Calculated properties

[r²SCAN with HSE06 band edges] AgCuS [Pnma], N on S's site: transition level above valence band (0/-1) = 0.03 eV, transition level below conduction band (0/-1) = 1.19 eV
[r²SCAN+rVV10 with HSE06 band edges] Ca5Al2Sb6 [Pbam], Sb-site vacancy, 4h site at (0.02, 0.4, 0.5): transition level above valence band (+1/0) = 0.29 eV, transition level below conduction band (+1/0) = 0.34 eV, transition level above valence band (0/-1) = 0.49 eV, transition level below conduction band (0/-1) = 0.14 eV
[DFT-r2SCAN] HfSiO4 [I4_1/amd], Si on the Hf site neighboring H in an interstitial position (remark: some electrons of Si_Hf–H_i(-3) may be the host's own): transition level above valence band (-1/-3) = 5.89 eV
[DFT-HSE06] CdZn3Te4 [P-43m], Li on Zn's site: transition level above valence band (0/-1) = 0.08 eV, transition level below conduction band (0/-1) = 1.96 eV
[DFT-r2SCAN] monoclinic ZrO2 [P2_1/c], Sr substituting for Zr neighboring H in an interstitial position: transition level above valence band (-1/-3) = 3.58 eV
[r²SCAN+rVV10 with HSE06 band edges] AgIn3P2Te2 [P-4m2], Mg substituting for In, 1d position, fractional coordinates 0, 0, 0.5: transition level above valence band (0/-1) = 0.05 eV, transition level below conduction band (0/-1) = 0.68 eV
[PBE0] β-Si3N4 [P6_3/m], Hf substituting for Si neighboring Hf substituting for Si: transition level above valence band (0/-1) = 4.52 eV, transition level above valence band (-1/-2) = 5.20 eV
[DD-RSH-CAM] Sr2Zn2O2SeS [P3m1], Se-site vacancy: transition level above valence band (+2/0) = 2.17 eV, transition level below conduction band (+2/0) = 1.82 eV, transition level above valence band (0/-1) = 3.81 eV, transition level below conduction band (0/-1) = 0.18 eV
[DFT-HSE06] beta-BeO, Ga substituting for Be: transition level above valence band (+1/-1) = 6.57 eV, transition level below conduction band (+1/-1) = 2.57 eV, transition level above valence band (-1/-3) = 8.26 eV, transition level below conduction band (-1/-3) = 0.88 eV
[DD-RSH-CAM] 2H-WSe2, Al in an interstitial position (remark: further charges may be stable): transition level above valence band (+3/+2) = 0.04 eV, transition level below conduction band (+3/+2) = 1.48 eV, transition level above valence band (+2/+1) = 0.34 eV, transition level below conduction band (+2/+1) = 1.18 eV, transition level above valence band (+1/0) = 1.46 eV, transition level below conduction band (+1/0) = 0.06 eV
[r²SCAN+rVV10 with HSE06 band edges] CdAlSbS [R3m], Sb on S's site (remark: further charges may be stable): transition level above valence band (0/-1) = 0.19 eV, transition level below conduction band (0/-1) = 0.86 eV
[DD-RSH-CAM] Ba3Ti2O7 [Fmm2], Nb substituting for Ti (remark: further charges may be stable): transition level above valence band (+1/0) = 4.21 eV
[DD-RSH-CAM] Ba2Hf3O8 [C2/m], O vacancy, site 8j at 0.09 0.22 0.89: transition level above valence band (+2/+1) = 4.47 eV, transition level below conduction band (+2/+1) = 2.80 eV, transition level above valence band (+1/0) = 5.55 eV, transition level below conduction band (+1/0) = 1.72 eV, transition level above valence band (0/-1) = 6.71 eV, transition level below conduction band (0/-1) = 0.56 eV
[DFT-HSE06] tetragonal SrTiO3 [I4/mcm], Sr-site vacancy (remark: By its imaginary polar vibration the perfect crystal would distort at 0 K, and these numbers are for the undistorted form): transition level above valence band (+2/-2) = 0.65 eV, transition level below conduction band (+2/-2) = 2.74 eV
[r²SCAN with HSE06 band edges] Ag3P11 [Cm], Ag-site vacancy, Wyckoff site 2a, x = 0, y = 0, z = 0 (remark: From another starting structure this defect rearranged the whole cell, so a lower form exists, its energies are upper limits, and its levels may be wrong): transition level above valence band (0/-1) = 0.04 eV, transition level below conduction band (0/-1) = 1.40 eV
[DFT-HSE06] Li4UO5 [I4/m], S substituting for O, 8h site at (0.09, 0.71, 0) (remark: further charges may be stable): transition level above valence band (+3/+2) = 0.15 eV, transition level below conduction band (+3/+2) = 3.88 eV, transition level above valence band (+2/0) = 0.96 eV, transition level below conduction band (+2/0) = 3.08 eV